{"formula": "ZnBeC₈O₈N₁₂H₂₀Cl₄", "sg": "P-1", "xc": "HSE06+D3", "magnetic moment [μB/formula unit]": 0.00}
{"formula": "BaRh2", "sg": "P4332", "xc": "r²SCAN", "net magnetic moment [μB/formula unit]": 0.00}
{"formula": "TiNiCuAl", "sg": "F-43m", "xc": "GGA-PBE", "magnetic moment [μB per formula unit]": 0.00}
{"formula": "HfTiV₂O₈", "sg": "Cm", "xc": "HSE", "remark": "another spin order may be lower", "net magnetic moment [μB per formula unit]": 2.00}
{"formula": "Sc3CoCu2", "sg": "P4/mmm", "xc": "GGA-PBEsol", "total magnetic moment per formula unit [μB]": 0.19}
{"formula": "Mg8SbP3N12", "sg": "Cm", "xc": "r2SCAN+rVV10", "net magnetic moment [μB/formula unit]": 0.00}
{"formula": "Cs₂TcI₅Cl", "sg": "I4mm", "xc": "r2SCAN+rVV10", "magnetic moment [μB per formula unit]": 0.00}
{"formula": "Na₂CoS₂", "sg": "Ibam", "xc": "HSE", "total spin moment [μB per formula unit]": 0.00}
{"formula": "Sr₅SnNb₃₆O₉₆", "sg": "Pm", "xc": "r²SCAN", "total magnetic moment [μB/formula unit]": 0.00}
{"formula": "Fe₂CoAl", "sg": "P4/mmm", "xc": "LAK", "remark": "another spin order may be lower", "magnetic moment per formula unit [μB]": 6.84}
{"formula": "CeAg₂In", "sg": "Fm-3m", "xc": "GGA-PBEsol", "remark": "other calculations of this phase find no net moment", "magnetic moment [μB/formula unit]": 0.50}
{"formula": "HfMn₂", "sg": "P6₃/mmc", "xc": "r²SCAN", "magnetic moment per formula unit [μB]": 0.00}
{"formula": "La₂YMgFe", "sg": "P4/mmm", "xc": "r²SCAN", "total spin moment [μB per formula unit]": 0.00}
{"formula": "HgZnBr₄", "sg": "I-4", "xc": "r2SCAN+rVV10", "magnetic moment [μB/formula unit]": 0.00}
{"formula": "Fe₁₁Os₅", "sg": "P4/mmm", "xc": "r²SCAN", "total spin moment [μB per formula unit]": 32.98}
{"formula": "BaNiN", "sg": "P4₂/mmc", "xc": "r2SCAN+rVV10", "net magnetisation per formula unit [Bohr magnetons]": 0.00}
{"formula": "FeTe", "sg": "P6₃/mmc", "xc": "DFT-LDA", "remark": "other calculations of this phase find no net moment", "total magnetic moment per formula unit [μB]": 2.12}
{"formula": "YPtCu", "sg": "Imm2", "xc": "r2SCAN+rVV10", "magnetic moment [μB/formula unit]": 0.00}
{"formula": "HfMo₂", "sg": "Fd-3m", "xc": "r2SCANh", "magnetic moment [μB per formula unit]": 0.00}
{"formula": "HfOS", "sg": "P213", "xc": "r2SCAN+rVV10", "total magnetic moment [μB/formula unit]": 0.00}
{"formula": "Zr6FeSn2", "sg": "P-62m", "xc": "GGA-PBEsol", "total spin moment [μB per formula unit]": 0.00}
{"formula": "Mg₃Mn₂N₄", "sg": "C2/c", "xc": "r²SCAN", "net moment [μB/formula unit]": 0.00}
{"formula": "Li₆GeBr₈", "sg": "Fm-3m", "xc": "r2SCAN+rVV10", "magnetic moment [μB/formula unit]": 0.00}
{"formula": "NbVCo2Sn2", "sg": "P63/mmc", "xc": "r²SCAN", "net moment [μB/formula unit]": 0.00}
{"formula": "CrNbO₄", "sg": "Imma", "xc": "r2SCAN+U", "magnetic moment [μB per formula unit]": 0.00}
{"formula": "γ-GaSe", "sg": "R3m", "xc": "rev-vdW-DF2", "net magnetisation [μB per formula unit]": 0.00}
{"formula": "GdAgO", "sg": "P4/nmm", "xc": "r²SCAN", "remark": "another spin order may be lower", "total spin moment [μB/formula unit]": 7.00}
{"formula": "TiTa₅C₃", "sg": "C2/m", "xc": "r²SCAN", "magnetic moment per formula unit [μB]": 0.00}
{"formula": "NaY(CO₃)₂", "sg": "Pmc2₁", "xc": "HSE", "magnetic moment [μB/formula unit]": 0.00}
{"formula": "MnCoPt3Ni3", "sg": "P-4m2", "xc": "DFT-LDA", "remark": "another spin order may be lower", "magnetic moment [μB/formula unit]": 8.03}
{"formula": "ScHfSn", "sg": "P4/nmm", "xc": "r²SCAN", "net magnetic moment [μB/formula unit]": 0.00}
{"formula": "HfMn₆Sn₆", "sg": "P6/mmm", "xc": "r²SCAN", "net magnetic moment [μB per formula unit]": 0.00}